DFT results

Au<sub>4</sub>SrTe (space group F-43m) by r²SCAN → average Bader charge of Sr 1.48 e, average Bader charge of Au -0.27 e, average Bader charge of Te -0.38 e
Zr (space group Ibam) by r²SCAN → interband contribution to ε<sub>2</sub> at 0.5 eV 67, interband contribution to ε<sub>2</sub> at 0.75 eV 49, interband contribution to ε<sub>2</sub> at 1 eV 40, interband contribution to ε<sub>2</sub> at 1.25 eV 36, interband contribution to ε<sub>2</sub> at 1.5 eV 35, interband contribution to ε<sub>2</sub> at 2 eV 29
C<sub>8</sub>H<sub>12</sub>FNO<sub>4</sub>S (space group P-1) by r²SCAN+rVV10 → shortest H–O distance 0.97 angstrom, shortest C–H distance 1.08 angstrom, shortest C–O distance 1.25 angstrom, shortest C–N distance 1.34 angstrom, shortest O–S distance 1.43 angstrom, shortest S–F distance 1.59 angstrom
InGa3N4 (space group P3m1), interstitial H by HSE06 → trap level E<sub>t</sub> − E<sub>v</sub> (+/0) 1.84 eV, trap depth E<sub>c</sub> − E<sub>t</sub> (+/0) 0.02 eV